DFT results

LiErS2 (space group #166)
functional: harmonic phonons in HSE06 (as a correction to r²SCAN's)
HSE06 mean phonon frequency ⟨ω⟩: 190 1/cm
zero-point vibrational energy calculated with HSE06: 35.4 meV atom⁻¹
minimum phonon frequency over cell-doubling q-points from HSE06 (negative values denote imaginary frequencies): 36 1/cm
highest phonon wavenumber from the HSE06 hybrid functional: 364 1/cm
HSE06 rms displacement of Li along one axis at 0 K: 0.117 Å
HSE06 mean force constant of Li: 16 N/m